Ba2Pt6SnAs (C2/m) by DFT (r2SCAN) => density of states at the Fermi level with spin-orbit coupling 0.37 per eV per atom
BaYCuTeS<sub>2</sub> (Cmcm) by r2SCAN+rVV10 => m<sub>e</sub>* 0.68 m_e